Computed values

When yttrium oxide iodide (space group P4/nmm, tetragonal) is calculated with PBEsol, at the ground state's structure, the estimated depth of Ce³⁺'s 5d level below the conduction band is 0.66 eV.
When ZnFr<sub>2</sub>Se<sub>2</sub> (space group Ibam, orthorhombic) is calculated with r2SCAN+rVV10, the electron density of states mass is 0.21 m_e, the effective density of conduction states at 300 K is 2.4e+18 per cm³, the distance to the next conduction band is 1.53 eV, the hole mass is 2.1 m_e, the hole density of states mass is 4.7 m_e and the effective density of valence states at 300 K is 2.6e+20 per cm³.
We ran HSE on kesterite-type CZGeS ((110) biaxial strain, ε = +1.5%) (remark: without LO-TO splitting) and found that its highest zone-center phonon frequency is 375 cm-1.
We ran r2SCAN+rVV10 on chalcopyrite cadmium tin diarsenide ((100) biaxial strain, ε = -1.5%) and found that its energy relative to the unstrained cell is 2.876 meV/atom and its mean in-plane stress, positive in tension is -1.111 GPa.
We ran r2SCAN+rVV10 on V<sub>4</sub>CuTe<sub>8</sub> (space group F-43m, cubic) and found that its log moment slope with log volume is 0.57 and its hydrostatic bulk modulus is 55.2 GPa.
When TmMnO3 (space group P63cm) is calculated with r²SCAN, the mean spins with what they induce (Mn) is 3.86 μB.
We ran r²SCAN on Ga<sub>3</sub>Co<sub>2</sub> (space group P-3m1, trigonal) and found that its mean field temperature is 139 K, its Curie Weiss temperature is 139 K and its magnon bandwidth is 327 meV.
We ran r2SCAN+rVV10 on CoGaSe3 (space group P21) and found that its net magnetic moment is 0.00 μB/atom.